First-principles data

At the GGA-PBE level, Cu2S (copper sulfide) [Fm-3m, #225] shows a volume of the conventional unit cell of 175.4 Å³ and a number of formula units Z of 4.
At the GGA-PBEsol level, cubic ReO3 [Pm-3m, #221] shows a cell volume (Z = 1) of 53.49 Å³.
At the GGA-PBEsol level, Be2CdZnSe4 [Cm] shows a unit-cell volume of 330.0 Å³ and a number of formula units Z of 2.
According to r²SCAN, tetragonal LiMnO2 [I41/amd] has a conventional cell volume of 293.1 Å³ and a number of formula units Z of 8.
At the rVV10 level, Hf2SeTe3 [Pm] shows a unit cell volume of 181.0 Å³ and a number of formula units Z of 1.
At the GGA-PBEsol level, matlockite PbFCl shows a unit cell volume of 119.1 Å³, a number of atoms in the cell of 6 and a volume per atom of 19.84 Å³.
At the r²SCAN+U level, MgFe3O(PO4)3 [P21/m, #11] shows a conventional cell volume of 462.8 Å³ and a number of formula units Z of 2.
At the r²SCAN level, AlBC2 [R-3m, #166] shows a conventional cell volume (hexagonal axes) of 317.2 Å³ and a number of atoms in the cell of 36.
At the MACE-MPA-0 (machine-learned potential) level, Sc2ZnSiO6 [P-6m2, #187] shows a volume of the conventional unit cell of 114.6 Å³ and a number of formula units Z of 1.
At the GGA-PBEsol level, Au2CdSiTe4 [I-42m] shows a unit cell volume (Z = 2) of 483.1 Å³.
According to SevenNet-l3i5 (machine-learned potential), LiSrP (lithium strontium phosphide) [P-6m2, #187] has a unit cell volume (3 atoms) of 67.69 Å³.
At the GGA-PBE level, AlGa5N6 (aluminum gallium nitride) [P3m1, #156] shows a cell volume V (Z = 1) of 138.9 Å³ and a volume per atom of 11.57 Å³.
According to HSE, Cu2HgPbSSe3 [Cm, #8] has a volume of the unit cell of 395.6 Å³ and a number of formula units Z of 2.
At the PET-MAD-S 1.6 (machine-learned potential) level, Cu2HfSeS2 [P21/m, #11] shows a unit-cell volume (12 atoms) of 242.6 Å³ and a volume per atom of 20.22 Å³.
At the PET-OMat-S (machine-learned potential) level, FePbTeO6 [P-31m, #162] shows a unit cell volume of 289.8 Å³, a number of formula units Z of 2 and a volume per atom of 16.10 Å³.
At the r²SCAN level, the Ti-Ta-Al compound TiTaAl2 [P4/mmm, #123] shows a conventional cell volume of 65.29 Å³ and a number of atoms in the cell of 4.